According to r2SCAN, amorphous Ge–Sb–Se (27 at.% Ge, 24 at.% Sb and 49 at.% Se) (remark: a learned potential made the glass) has a static relative permittivity of 24.3.
At the r2SCAN level, amorphous LaZrON (19.6 at.% La, 19.6 at.% Zr, 45.7 at.% O and 15.2 at.% N) (remark: a learned potential made the glass) shows a static relative permittivity of 27.8.
At the r2SCAN level, amorphous Hf89Al11 oxynitride with 5% N (remark: a learned potential made the glass) shows a static relative permittivity of 18.482.
At the r2SCAN level, amorphous Ge–As–Se (19 at.% Ge, 45 at.% As and 36 at.% Se) (remark: a learned potential made the glass) shows a static relative permittivity of 12.293.
At the r2SCAN level, amorphous hafnium aluminum oxide (Al/(Hf+Al) = 0.45) (remark: a learned potential made the glass) shows a static relative permittivity of 15.172.
According to r2SCAN, amorphous Sn/Zn-doped In2O3 (9 cation % Sn and 7 cation % Zn) (remark: a learned potential made the glass) has a static relative permittivity of 16.212.
At the r2SCAN level, amorphous SiAlYON (23.8 at.% Si, 11.3 at.% Al, 6.7 at.% Y, 26.2 at.% O and 32.1 at.% N) (remark: a learned potential made the glass) shows a static relative permittivity of 10.4.
According to r2SCAN, amorphous silicon zinc aluminum oxide (Zn/(Si+Zn+Al) = 0.36, Al/(Si+Zn+Al) = 0.17) (remark: a learned potential made the glass) has a static relative permittivity of 6.849.
At the r2SCAN level, amorphous tantalum hafnium yttrium oxide (Hf/(Ta+Hf+Y) = 0.32, Y/(Ta+Hf+Y) = 0.25) (remark: a learned potential made the glass) shows a static relative permittivity of 19.464.
At the r2SCAN level, amorphous aluminum yttrium silicon oxide (Y/(Al+Y+Si) = 0.36, Si/(Al+Y+Si) = 0.15) (remark: a learned potential made the glass) shows a static relative permittivity of 10.281.
At the r2SCAN level, amorphous zirconium silicon hafnium oxide (Zr0.69Si0.25Hf0.06O2) (remark: a learned potential made the glass) shows a static relative permittivity of 17.726.
At the r2SCAN level, amorphous Ge–Te–Se (34 at.% Ge, 34 at.% Te and 32 at.% Se) (remark: a learned potential made the glass) shows a static relative permittivity of 16.432.
At the r2SCAN level, amorphous Ge–Te–Se (8 at.% Ge, 27 at.% Te and 65 at.% Se) (remark: a learned potential made the glass) shows a static relative permittivity of 15.381.
At the r2SCAN level, amorphous silicon strontium boron oxide (Sr/(Si+Sr+B) = 0.27, B/(Si+Sr+B) = 0.22) (remark: a learned potential made the glass) shows a static relative permittivity of 6.346.
According to r2SCAN, amorphous AlSiON (26.1 at.% Al, 14.1 at.% Si, 44.9 at.% O and 15 at.% N) (remark: a learned potential made the glass) has a static relative permittivity of 7.922.